Within r2SCAN with the gap of HSE06, with independent particles, Sc2Ti2O7 (No. 12) is found to have a largest principal static electronic refractive index n(0) of 2.03 and a WDD single-effective-oscillator energy Eo of 8.6 eV.